DFT results

- V$_{2}$W$_{6}$Sn [Immm]: PET-OMAD-S (machine-learned potential) cell volume V (Z = 2) 280.6 Å³
- AgPt [P4/mmm]: GGA-PBEsol cell volume V (Z = 1) 31.43 Å³
- NbRu$_{3}$O$_{8}$ [Cmmm]: GGA-PBEsol cell volume V (24 atoms) 256.6 Å³
- tetragonal PTO: GGA-PBEsol cell volume V (5 atoms) 62.99 Å³
- Ca3Mg2Au2P4 [P-3m1]: DFT-LDA cell volume V 222.5 Å³, number of formula units Z 1
- FrHF$_{3}$ [P2$_{1}$/c]: r²SCAN cell volume V 404.8 Å³, number of atoms in the cell 20
- BeHgZnTe$_{3}$ [Cm]: GGA-PBEsol cell volume V 332.5 Å³, number of atoms in the cell 12
- MgAgInSe$_{3}$ [Cm]: r²SCAN cell volume V 330.0 Å³, number of atoms in the cell 12, volume per atom 27.50 Å³
- NaFeF$_{6}$ [P4$_{2}$nm]: r2SCAN+U cell volume V (Z = 2) 230.6 Å³
- LuBi2O4Br [P4/mmm]: r²SCAN cell volume V (8 atoms) 136.8 Å³
- BaCu$_{2}$SnS$_{4}$ (copper barium tin sulfide) [P3$_{1}$21]: HSE cell volume V 562.3 Å³, number of formula units Z 3, volume per atom 23.43 Å³
- MgSnF$_{4}$ [Pmn2$_{1}$]: DFT-LDA cell volume V (Z = 2) 143.6 Å³